First-principles data

Formula	Space group	System	expt.	Functional	Remark	Formation enthalpy [eV per atom]
La2CdIrO6	P21/c	-	-	DFT-PBE	-	-2.13
YSbSe	No. 129	-	-	r2SCAN+rVV10	-	-1.55
Co2P	Amm2	-	Co2P (Pnma): formation enthalpy -188 kJ/mol (298 K)	r2SCAN+rVV10	-	-0.41
SbB$_2$O$_4$F	No. 31	-	-	r2SCANh	-	-2.29
PdNb$_6$Sb	No. 200	-	-	DFT-r2SCAN	-	-0.18
PbAl$_5$Ba$_5$	No. 187	-	-	DFT-r2SCAN	-	-0.44
sodium perrhenate	No. 180	-	NaReO4 (I41/a): formation enthalpy -249.4 kcal/mol (298 K)	DFT-PBE	-	-1.85
RbCsAsP$_2$	No. 69	-	-	DFT-r2SCAN	-	-0.57
ZnMgF$_4$	No. 109	-	-	DFT-PBEsol	-	-2.93
BeRaSe$_2$	No. 14	-	-	r2SCAN+rVV10	-	-1.55
Rb4Cu4Br7Cl4	P4/mmm	no spin	-	r2SCAN+rVV10	-	-1.21
PbNaP$_2$Se$_6$	No. 4	no spin	-	DFT-r2SCAN	-	-0.42
lanthanum niobate	No. 4	-	-	DFT-r2SCAN	-	-3.39
lithium calcium silicate	No. 121	-	-	DFT (LDA)	doubtful: it includes the strain energy of another functional's geometry	-3.14
NbVAs	P4/nmm	-	-	DFT-r2SCAN	-	-0.62
B1 titanium carbide	-	-	formation enthalpy -185 kJ/mol (NaCl type, 298 K)	r2SCAN+rVV10	-	-1.01
KCuCd3S4	R3m	-	-	HSEsol	-	-0.79
InNaSe$_2$	No. 140	-	-	DFT (LDA)	-	-0.78
AgHg2Au3S4	P-1	-	-	r2SCAN+rVV10	-	-0.15
Ca2SbTaO6	P4/mmm	-	-	DFT-PBE	-	-2.28
MoK$_2$F$_6$	No. 164	-	-	r2SCAN+U	-	-2.99
hexagonal potassium lithium sulfate	-	-	-	DFT-r2SCAN	-	-2.05
Pb$_3$Na$_5$Sb	No. 193	-	-	DFT-r2SCAN	-	-0.13
Ga$_3$BO$_6$	No. 62	-	-	DFT-r2SCAN	-	-2.19